We ran DFT (r2SCAN) on cubic La4Pd12Al intermetallic (Im-3m) and found that its unscreened free-carrier plasma energy ħω_p is 3.13 eV, its lowest bulk plasmon energy is 10.55 eV, its opaque-surface solar absorptance α_sol is 50 %, its visible transmittance T_vis at a film thickness of 10 nm is 24 % and its average imaginary part of the interband relative permittivity (800–2500 nm) is 26.
We ran DFT (r2SCAN) on orthorhombic TaW5 intermetallic (Cmmm) and found that its unscreened free-carrier plasma energy ħω_p is 6.48 eV, its minimum unscreened plasma energy over polarizations is 6.35 eV, its plasmonic quality factor −ε1/ε2 at 633 nm is 0.04, its opaque-surface solar absorptance α_sol is 38 %, its visible transmittance T_vis at a film thickness of 10 nm is 20 % and its hyperbolic window width is 0.00 eV.
We ran DFT (r2SCAN) on tetragonal Mg6PtGa intermetallic (I4/mmm) and found that its unscreened free-carrier plasma energy ħω_p is 6.44 eV, its minimum unscreened plasma energy over polarizations is 4.76 eV, its lowest bulk plasmon energy is 11.97 eV, its plasmonic quality factor −ε1/ε2 at 633 nm is 1.5, its opaque-surface solar absorptance α_sol is 19 % and its visible transmittance T_vis at a film thickness of 10 nm is 21 %.
We ran r2SCAN+rVV10 on monoclinic PdRhTe4 (palladium rhodium telluride) (P2/m) and found that its unscreened free-carrier plasma energy ħω_p is 4.48 eV, its minimum unscreened plasma energy over polarizations is 3.58 eV, its lowest bulk plasmon energy is 18.94 eV, its plasmonic quality factor −ε1/ε2 at 633 nm is 0.24, its opaque-surface solar absorptance α_sol is 37 % and its visible transmittance T_vis at a film thickness of 10 nm is 19 %.
We ran r2SCAN+rVV10 on trigonal HfZrBiSb (hafnium zirconium bismuth antimonide) (P-3m1) and found that its unscreened free-carrier plasma energy ħω_p is 2.34 eV, its minimum unscreened plasma energy over polarizations is 1.87 eV, its lowest bulk plasmon energy is 17.08 eV, its opaque-surface solar absorptance α_sol is 48 %, its visible transmittance T_vis at a film thickness of 10 nm is 30 % and its hyperbolic window width is 0.00 eV.
We ran DFT (r2SCAN) on Pd8Zn2S (Immm) and found that its unscreened free-carrier plasma energy ħω_p is 3.72 eV, its minimum unscreened plasma energy over polarizations is 3.56 eV, its plasmonic quality factor −ε1/ε2 at 633 nm is 0.12, its opaque-surface solar absorptance α_sol is 40 %, its visible transmittance T_vis at a film thickness of 10 nm is 23 % and its hyperbolic window width is 0.00 eV.
We ran DFT (r2SCAN) on Sc2ZrCo (P4/mmm) and found that its unscreened free-carrier plasma energy ħω_p is 2.88 eV, its minimum unscreened plasma energy over polarizations is 1.83 eV, its lowest bulk plasmon energy is 8.50 eV, its opaque-surface solar absorptance α_sol is 45 %, its visible transmittance T_vis at a film thickness of 10 nm is 22 % and its hyperbolic window width is 0.00 eV.
When monoclinic Ni2PdSe6 (nickel palladium selenide) (C2/m) is calculated with r2SCAN+rVV10, the unscreened free-carrier plasma energy ħω_p is 4.04 eV, the minimum unscreened plasma energy over polarizations is 3.76 eV, the lowest bulk plasmon energy is 20.86 eV, the plasmonic quality factor −ε1/ε2 at 633 nm is 0.31, the opaque-surface solar absorptance α_sol is 35 % and the visible transmittance T_vis at a film thickness of 10 nm is 20 %.